The Zn(Zr) (q = 0) defect in ZrMoZn4 (F-43m) (supercell of 24 atoms) was studied in r2SCAN, where its mean radial displacement of the defect's first coordination shell (positive outward) equals -0.015 Å and its maximum host-atom displacement Δr_max equals 0.027 Å. Within r2SCAN, the v(Si) (q = 0) defect (next to 8 Ni and 1 Pt) in PtNi3Si2 (P4mm) (supercell of 24 atoms) is found to have a mean radial displacement of the defect's first coordination shell (positive outward) of 0.013 Å and a maximum host-atom displacement Δr_max of 0.097 Å. Within r2SCAN, the v(H) (q = 0) defect in CsB3H3 (Fm-3m) (supercell of 28 atoms) is found to have a mean radial displacement of the defect's first coordination shell (positive outward) of 0.029 Å and a maximum host-atom displacement Δr_max of 0.029 Å. Within r2SCAN, the v(Sn) (q = 0) defect in Pd13Sn2 (P-1) (supercell of 30 atoms) is found to have a mean radial displacement of the defect's first coordination shell (positive outward) of -0.042 Å and a maximum host-atom displacement Δr_max of 0.056 Å. The v(Cu) (q = 0) defect (site 2 of 2) in Cu2In2SiS6 (Cc) (supercell of 44 atoms) was studied in r2SCAN, where its mean radial displacement of the defect's first coordination shell (positive outward) equals 0.151 Å and its maximum host-atom displacement Δr_max equals 0.259 Å. The v(Si) (q = 0) defect (site 3 of 5) in Ge4Si7C (R3) (supercell of 24 atoms) was studied in r2SCAN, where its mean radial displacement of the defect's first coordination shell (positive outward) equals -0.351 Å and its maximum host-atom displacement Δr_max equals 0.441 Å. The v(Al) (q = 0) defect (site 2 of 2) in ordered AlAs0.5Sb0.5 (Pmc2_1) (supercell of 64 atoms) was studied in PBEsol, where its mean radial displacement of the defect's first coordination shell (positive outward) equals -0.355 Å and its maximum host-atom displacement Δr_max equals 0.500 Å. The v(O) (q = 0) defect in AgNCO (R-3) (supercell of 24 atoms) was studied in HSE06, where its mean radial displacement of the defect's first coordination shell (positive outward) equals -0.191 Å and its maximum host-atom displacement Δr_max equals 0.601 Å. Within r2SCAN, the C(Si) (q = 0) defect (site 4 of 4) in TaSi2C3 (Cm) (supercell of 36 atoms) is found to have a mean radial displacement of the defect's first coordination shell (positive outward) of -0.228 Å and a maximum host-atom displacement Δr_max of 0.343 Å.